Computed values

tetragonal zirconium nickel arsenide (ZrNi4As2) [P4_2/mnm]
functional: r2SCAN
remark: the magnetic order is undecided
total spin moment per formula unit: 0.57 μB

tetragonal zinc vanadium telluride (ZnV2Te4) [I4_1/amd]
functional: r2SCAN+rVV10
net magnetic moment: 4.03 μB/formula unit

orthorhombic lead manganese oxide (PbMn2O4) [C222_1]
functional: r2SCAN+U+rVV10
magnetic moment: 0.00 μB per formula unit

monoclinic VTeSe4 [C2/m]
functional: rVV10
total spin moment per formula unit: 1.06 μB